Simulation summary

compound, symmetry, method, hull distance [meV/atom], cohesive energy E_c [eV atom⁻¹], N(E_F) [per eV per atom], bare electronic specific heat coefficient γ [mJ/(mol K²)], density [g cm⁻³]
VNi15Ge4, P4/mmm, r2SCAN, 0.0, 4.74, 0.26, 12.4, 9.23
Ca3Zn8Al, R3m, r2SCAN, 105, 2.00, 0.39, 10.9, 5.03
CaLa6Co2, Immm, r2SCAN, 69, 3.88, 0.91, 19.26, 5.83
CrCoAs, Pnma, r2SCAN, 56, 3.91, 0.35, 2.49, 7.73